First-principles data

| Crystal | Space group | Case | Functional | Remark | Result |
|---|---|---|---|---|---|
| MgZn3S4 | P-43m, #215 | interstitial hydrogen atom (H_i), in the growth environment that most promotes this defect | r²SCAN with HSE06 band edges | - | formation energy with Fermi level at valence band top (charge +1) 0.13 eV; formation energy with Fermi level at valence band top (charge -1) 4.66 eV |
| GaP | - | substitutional nitrogen on the phosphorus site paired with substitutional silicon on the gallium site (NP–SiGa) | r2SCAN | - | binding energy (positive if they attract) (N_P(0) + Si_Ga(+1) → N_P–Si_Ga(+1)) -0.05 eV |
| BaB2S3O13 | Pnma, #62 | - | r2SCAN | - | nearest neighbours (B–O) 1.41 Å; nearest neighbours (S–O) 1.43 Å; nearest neighbours (Ba–O) 2.70 Å |
| YAg4Zn2 | I4/mmm, #139 | - | PBEsol | - | bulk modulus 102 GPa |
| CaSiAs2S6 | P2_1, #4 | - | r2SCAN | - | formation energy -0.76 eV per atom |
| YScNiRu | F-43m | - | r2SCAN | - | states at the Fermi level 0.34 per eV per atom |
| γ-PtBi2 | - | - | r²SCAN+rVV10 | - | plasma frequency 3.29 eV; rms Fermi velocity 5.97 ×10⁵ m/s; resistivity times mean free path 29.9 ×10⁻¹⁶ Ω m²; lowest plasma frequency 2.88 eV; highest plasma frequency 3.98 eV; resistivity times mean free path along best axis 23.7 ×10⁻¹⁶ Ω m² |
| famatinite-type Cu3AsSe4 | - | - | r²SCAN+SOC | The undoped crystal's own electrons and holes change the coefficient by 10 μV/K or more up to 10²¹ per cm³ at 300 K, up to 10²¹ at 600 K and up to 10²¹ at 900 K, and the second set's often at heavier doping and lower temperature too. Those values hang on the overlap, and on giving electrons and holes the same relaxation time. r2SCAN can close a real gap. HSE06 gives these bands no gap | undoped conductivity over relaxation time (300 K) 64 ×10¹⁸ per Ω m s; undoped conductivity over relaxation time (600 K) 67 ×10¹⁸ per Ω m s; undoped conductivity over relaxation time (900 K) 73 ×10¹⁸ per Ω m s |
| TiVIn2 | P4/mmm, #123 | - | r2SCAN | - | elastic constant (C11) 176 GPa; elastic constant (C12) 34.9 GPa; elastic constant (C13) 63.8 GPa; elastic constant (C33) 151 GPa; elastic constant (C44) 81.9 GPa; elastic constant (C66) 18.6 GPa |
| Cs2ThCl8 | C2/m, #12 | - | r²SCAN+rVV10 | - | electrons per atom (filled shells, Cs 5p) 6.0; band centre from the valence band top (filled shells, Cs 5p) -6.19 eV; electrons per atom (filled shells, Th 6d) 2.0; electrons per atom (filled shells, Th 5f) 0.6; band centre from the valence band top (filled shells, Th 5f) -0.98 eV; electrons per atom (filled shells, Cl 3p) 5.4 |
| Tl3LaPu2Se6 | C2/m, #12 | - | HSE06 | - | calculated band gap 2.09 eV |
| Al2NP | R3m | -3.6% biaxial strain in the (0001) plane | HSE06+D3(BJ) | - | calculated band gap 0.00 eV |
| TiGaAl | Cmcm | - | r2SCAN | - | volume 15.8 Å³ per atom |
| MnAuSn2 | P-3m1 | - | r2SCAN | - | volume 21.9 Å³ per atom |
| HfTiSnS6 | R3, #146 | - | rVV10 | without LO-TO splitting | highest zone-center phonon 324 cm⁻¹ |
| ThRh2B2C | I4/mmm, #139 | substitutional gallium on the boron site (GaB), substitution level 1/10 | OFR2 | - | density of states within about 0.4 eV of the Fermi level 0.242 states/eV per atom |
| WHfNbO6 | P1, #1 | - | PBEsol+DMFT | - | largest lasting moment of a d shell in the paramagnet 0.296 μB; largest instantaneous moment of a d shell 1.458 μB; mass enhancement of the quasiparticles 1.178 |
| GaVO4 | Pnc2, #30 | - | r2SCAN | - | hole mass (along a) 2.7 m_e; hole mass (along c) 3.5 m_e; hole mass (along b) 7.1 m_e |
| TiRhSn | P6_3/mmc, #194 | - | r2SCAN | - | shear modulus 49.3 GPa; Young's modulus 134 GPa; Poisson ratio 0.36; density 8.88 g/cm³; hydrostatic bulk modulus 155 GPa; universal anisotropy index 0.67 |
| K2NaCuCl5 | Cmc2_1, #36 | - | r²SCAN+U+rVV10 | - | volume 24.5 Å³ per atom |
| TaFeIr2Al2 | P-3m1, #164 | - | r2SCAN | - | bulk modulus 226 GPa |
| Na4P2S6 | C2/m, #12 | - | r2SCAN | - | electron density of states mass 0.77 m_e; effective density of conduction states at 300 K 1.7e+19 per cm³; distance to the next conduction band 0.70 eV; hole mass 1.7 m_e; hole density of states mass 3.0 m_e; effective density of valence states at 300 K 1.3e+20 per cm³ |
| Zr2Ru3Si4 | C2/c | - | r2SCAN | - | bulk modulus 207 GPa |
| Li2InAlSe4 | I-4, #82 | - | WC | - | formation energy -0.99 eV per atom |